DFT results

Calculations on Pt2Ga5 (R-3m, rhombohedral) with DFT (r2SCAN) yield a conventional cell volume (hexagonal axes) of 372.8 Å³ and a number of formula units Z of 3.

Calculations on LiZrIrSi (F-43m, cubic) with WC yield a cell volume of 234.1 Å³, a number of formula units Z of 4 and a volume per atom of 14.63 Å³.

With DFT (r2SCAN), we obtain for ZnFe2RuO6 (R3) a unit cell volume (hexagonal axes) of 309.6 Å³ and a number of formula units Z of 3.

Calculations on CdMgTe2 (P3m1) with PET-OMat-S (machine-learned potential) yield a cell volume V (4 atoms) of 141.7 Å³ and a volume per atom of 35.41 Å³.

With vdW-DF3-opt1, we obtain for Sc3Ir2Zn (P4/mmm) a cell volume (Z = 1) of 100.7 Å³ and a volume per atom of 16.78 Å³.

Calculations on Pd3In2As (Cmc21, orthorhombic) with SevenNet-l3i5 (machine-learned potential) yield a cell volume V of 462.1 Å³, a number of atoms in the cell of 24 and a volume per atom of 19.25 Å³.

With B1WC, we obtain for Ba2Sr2AsSbBr2 (P2/m) a conventional cell volume (8 atoms) of 294.9 Å³.

Calculations on Y5RuGa (P-1) with DFT (r2SCAN) yield a unit-cell volume of 383.2 Å³ and a number of atoms in the cell of 14.

Calculations on GeV2C2Sn (P3m1, trigonal) with MACE-MPA-0 (machine-learned potential) yield a cell volume V of 91.44 Å³ and a number of atoms in the cell of 6.

With vdW-DF-cx, we obtain for ZnSe (R-3m, rhombohedral) a unit cell volume (hexagonal axes, 12 atoms) of 300.1 Å³.

Calculations on GeH (R-3m, rhombohedral) with DFT (LDA) (remark: doubtful: it relaxed to a cell whose proportions differ from the given one's by over 8%) yield a cell volume (hexagonal axes, Z = 6) of 169.6 Å³ and a volume per atom of 14.13 Å³.

With r²SCAN+U, we obtain for Mn2V3O8 (C2/m, monoclinic) a volume of the conventional unit cell (26 atoms) of 285.5 Å³.